Computed values

According to r²SCAN with HSE06 band edges, O vacancy in LaYZn2As2O2 (P4mm) (remark: further charges may be stable) has a transition level above valence band (+2/+1) of 0.46 eV and a transition level below conduction band (+2/+1) of 1.11 eV.
At the r²SCAN with HSE06 band edges level, interstitial In in YIn3S6 (P21/m) (remark: further charges may be stable) shows a transition level above valence band (+3/+2) of 1.45 eV, a transition level below conduction band (+3/+2) of 0.52 eV, a transition level above valence band (+2/+1) of 1.48 eV, a transition level below conduction band (+2/+1) of 0.50 eV, a transition level above valence band (+1/0) of 1.97 eV and a transition level below conduction band (+1/0) of 0.01 eV.
At the HSE06 level, the Cu_i defect in a-Hf16.67Si16.67O66.67 (site-averaged) (remark: this method failed its lab check; a learned potential made the glass) shows a transition level above valence band (+2/+1) of 1.49 eV, a transition level below conduction band (+2/+1) of 4.45 eV, a transition level above valence band (+1/0) of 4.94 eV, a transition level below conduction band (+1/0) of 0.99 eV, a transition level above valence band (0/-1) of 4.04 eV and a transition level below conduction band (0/-1) of 1.90 eV.
At the r2SCAN level, Ag_In in non-crystalline indium-gallium-zinc-oxygen (14.3 at.% In, 14.3 at.% Ga, 14.3 at.% Zn and 57.1 at.% O) (arithmetic mean over sites) (remark: the same calculation in HSE06 failed its lab check; a learned potential made the glass) shows a transition level above valence band (+1/0) of -0.03 eV, a transition level above valence band (0/-1) of 0.86 eV and a transition level above valence band (-1/-2) of 1.35 eV.
At the HSE06 level, a nearest-neighbor S_Si–Sn_Si pair in elemental silicon shows a transition level above valence band (+2/+1) of 0.61 eV, a transition level below conduction band (+2/+1) of 0.53 eV, a transition level above valence band (+1/0) of 0.96 eV and a transition level below conduction band (+1/0) of 0.19 eV.
At the r²SCAN with HSE06 band edges level, the N_S defect in monoclinic Ag2B2SeS3 (No. 5) (2b (0, 0.3, 0.5)) shows a transition level above valence band (0/-1) of 0.07 eV and a transition level below conduction band (0/-1) of 2.67 eV.
According to r²SCAN with HSE06 band edges, In on Cu's site in CuHg2InS4 (Pmn21) (remark: further charges may be stable) has a transition level above valence band (+2/+1) of 0.71 eV, a transition level below conduction band (+2/+1) of 0.01 eV, a transition level above valence band (+1/0) of 0.72 eV and a transition level below conduction band (+1/0) of 0.00 eV.
According to r²SCAN with HSE06 band edges, the Al_Si defect in monoclinic RbBaScSi3O9 (No. 14) (Wyck. 4e, frac. coords [0.25, 0.75, 0.82]) (remark: further charges may be stable) has a transition level above valence band (0/-1) of 1.87 eV and a transition level below conduction band (0/-1) of 4.63 eV.